First-principles data

Br5 I1 Rb2 V1 [Imm2]
functional: r2SCAN+U+rVV10
electron band mass: 1.70 m_e

Cd2 S1 Se3 Zn2 [P-421m]
functional: DFT-PBEsol
electron band mass: 0.08 m_e

Ca2 Mn1 O3 [P-3m1]
functional: DFT-r2SCAN
electron band mass: 0.67 m_e

C3 Si2 Ti1 [P3m1]
functional: TPSS
remark: doubtful
electron band mass: 1.02 m_e

Ba2 Nb1 O6 Sc1 [Amm2], under biaxial strain of -4.5% in the (010) plane
functional: DFT-PBEsol
remark: doubtful
electron band mass: 0.82 m_e

K2ScAlO4 [I-4]
functional: DFT-r2SCAN
electron band mass: 0.49 m_e

Ca1 Cr2 La1 O6 [Pmn21]
functional: r2SCAN+U
electron band mass: 1.90 m_e

Au1 O6 Sb3 [P2/m], pressurized to 5 GPa
functional: DFT-PBEsol
electron band mass: 1.10 m_e